ordered Cd0.75Hg0.25S (No. 215); PET-OMAD-S (machine-learned potential); cell volume per atom: 24.9 Å3/atom
WZr2C2P (No. 160); r2SCAN; E_f: -0.63 eV per atom